| compound | space group | system | method | lowest optical phonon frequency at Γ (imaginary shown as negative) [cm⁻¹] |
|---|---|---|---|---|
| cubic AgNi₄Sn | F4̄3m | on the lattice of AgCu4Sn | r2SCAN meta-GGA | 77.41 |
| MgCd2Se3 | Cmc21 | +1% biaxial strain in the (001) plane | DFT (PBEsol) | 37.21 |
| ScTiZr6Cu4 | I4mm | -2.4% biaxial strain in the (001) plane | SevenNet-l3i5 (machine-learned potential) | 61.46 |
| Sr2Bi2O7 | Imma | -0.8% uniaxial strain along [001] | DFT (PBEsol) | 38.49 |